First-principles data

Q: What does DFT-r2SCAN give for Na4Ni2O3 [Pmm2]?
A: The conventional cell volume (9 atoms) is 127.7 Å³ and the volume per atom is 14.19 Å³.

Q: What does DFT-r2SCAN give for AgIn8Ni3 [P422]?
A: The volume of the unit cell is 232.7 Å³, the number of formula units Z is 1 and the volume per atom is 19.39 Å³.

Q: What does DFT-PBEsol give for RbAlC2O6 [R-3]?
A: The unit cell volume (hexagonal axes, Z = 3) is 364.4 Å³.

Q: What does r²SCAN+rVV10 give for KPdAs [P4/nmm]?
A: The unit cell volume is 143.3 Å³, the number of atoms in the cell is 6 and the volume per atom is 23.88 Å³.

Task: estimate the DFT-PBEsol result for BaCu4Pb3Te8 [I4mm].
Answer: unit cell volume (32 atoms) 905.2 Å³ and volume per atom 28.29 Å³

Q: What does DFT-r2SCAN give for Al5Cu4Ru [C2/m]?
A: The unit cell volume (Z = 2) is 279.4 Å³.

Task: estimate the r²SCAN-L result for Ag5Al4Mg [P4/mmm].
Answer: volume of the conventional unit cell (Z = 1) 170.3 Å³ and volume per atom 17.03 Å³

Task: estimate the SevenNet-l3i5 (machine-learned potential) result for Ca4PbGeO8 [Cmmm].
Answer: unit cell volume 386.6 Å³ and number of atoms in the cell 28

Task: estimate the DFT-r2SCAN result for OSi2Ti5 [C2/m].
Answer: cell volume (Z = 20) 2234 Å³

Q: What does vdW-DF-cx give for w-BN [P63mc]?
A: The unit-cell volume is 23.93 Å³ and the number of formula units Z is 2.

Task: estimate the r²SCAN+rVV10 result for RhSr3 [Cmcm].
Answer: volume of the unit cell 586.1 Å³ and number of formula units Z 4

Q: What does DFT-PBEsol give for O4Pb2Tc [I4/mmm]?
A: The unit-cell volume (14 atoms) is 193.4 Å³ and the volume per atom is 13.81 Å³.

Q: What does DFT-PBEsol give for Cd2InO2P [I4/mmm]?
A: The cell volume V is 206.8 Å³ and the number of formula units Z is 2.

Task: estimate the r²SCAN+SOC result for PtZn3 [Pmm2].
Answer: unit cell volume (4 atoms) 56.28 Å³

Q: What does DFT-r2SCAN give for BiMoO4 [Pnc2]?
A: The volume of the unit cell is 158.0 Å³ and the number of atoms in the cell is 12.

Task: estimate the MS0 result for AlPd3 [P63/mmc].
Answer: unit cell volume (Z = 2) 114.0 Å³

Task: estimate the PET-OMat-S (machine-learned potential) result for MgTa4InC2 [P-6m2].
Answer: unit-cell volume 127.4 Å³, number of atoms in the cell 8 and volume per atom 15.93 Å³

Task: estimate the r²SCAN+D3(BJ) result for InScSeTe2 [R-3m].
Answer: unit cell volume (hexagonal axes) 854.7 Å³ and number of atoms in the cell 30

Q: What does DFT-PBE give for B2 ZrRu [Pm-3m]?
A: The volume of the conventional unit cell (Z = 1) is 34.88 Å³.

Task: estimate the DFT-PBE result for GaInSe3 [R3c].
Answer: unit-cell volume (hexagonal axes) 735.5 Å³ and number of atoms in the cell 30

Q: What does MACE-MPA-0 (machine-learned potential) give for MgSn2 [C2/m] (remark: doubtful: it relaxed to a cell whose proportions differ from the given one's by over 8%)?
A: The cell volume V is 304.7 Å³ and the number of formula units Z is 4.

Q: What does DFT-r2SCAN give for CuIn3P2S2 [P-4m2]?
A: The volume of the conventional unit cell (8 atoms) is 187.7 Å³.

Q: What does DFT-r2SCAN give for BaGa5Ir2 [Immm]?
A: The unit cell volume (16 atoms) is 329.6 Å³ and the volume per atom is 20.60 Å³.

Q: What does MACE-MPA-0 (machine-learned potential) give for CuAl6 [C2/m]?
A: The unit cell volume (14 atoms) is 219.9 Å³.

Task: estimate the PET-OMAD-S (machine-learned potential) result for Cd4Hg2S3Se3 [Cm].
Answer: volume of the unit cell 637.9 Å³ and number of formula units Z 2

Q: What does r²SCAN+U give for Li2TiSiO5 (lithium titanosilicate) [P4/nmm]?
A: The volume of the unit cell (18 atoms) is 181.8 Å³.

Q: What does DFT (LDA) give for AlInZr4 [P-6m2]?
A: The cell volume V is 122.0 Å³ and the number of formula units Z is 1.

Q: What does DFT-r2SCAN give for Br2F2NaSb [Cmm2]?
A: The cell volume V (Z = 2) is 305.5 Å³ and the volume per atom is 25.46 Å³.

Q: What does SCAN give for GaGeNaSe4 [I-4]?
A: The cell volume V is 390.7 Å³, the number of atoms in the cell is 14 and the volume per atom is 27.91 Å³.

Q: What does DFT-r2SCAN give for Mo3S4 [P21/m]?
A: The cell volume is 231.6 Å³ and the number of formula units Z is 2.

Task: estimate the r²SCAN+rVV10 result for rock salt zinc monoxide [Fm-3m].
Answer: conventional cell volume (8 atoms) 77.04 Å³

Q: What does r²SCAN+rVV10 give for ordered Sn0.5Ge0.5Te [Fd-3m]?
A: The unit cell volume is 1849 Å³ and the number of atoms in the cell is 64.